Simulation summary

Sc2FeC2 (C2/m) by r2SCAN => ρ_calc 4.21 g/cc, energy relative to the most stable decomposition products 34 meV/atom, cohesion energy 6.04 eV atom⁻¹, density of states at the Fermi level 0.35 per eV per atom
Ba2GaLiS4 (P21/m, #11) by r2SCAN+rVV10 => EFG V_zz (Li) -0.112 ×10²¹ V/m², EFG asymmetry (Li) 0.02, absolute value of eQV_zz/h at the lithium nucleus 0.108 MHz, highest Li NQR frequency 0.054 MHz, EFG V_zz (Ga) 1.26 ×10²¹ V/m², EFG asymmetry (Ga) 0.59